Simulation summary

Sr8P5Br (#82)
functional: r²SCAN+rVV10
electron density-of-states effective mass: 0.91 mₑ
electron effective density of states (Nc) at room temperature: 2.2e+19 per cm³
energy difference between the first and second conduction bands: 0.10 eV
effective mass (holes): 1.0 mₑ
DOS effective mass m*_DOS (holes): 1.7 mₑ
effective density of states in the valence band at room temperature: 5.4e+19 per cm³

Ca4AuSn3 (#123), (001) facet, terminated by half a layer of Ca, with Sn, Ca and Au beneath and, on the other side, terminated by half a layer of Ca, with Sn and Ca beneath
functional: r2SCAN meta-GGA
average surface formation energy: 0.94 J m-2
mean surface stress (f_xx + f_yy)/2 (tension positive): -0.4 N/m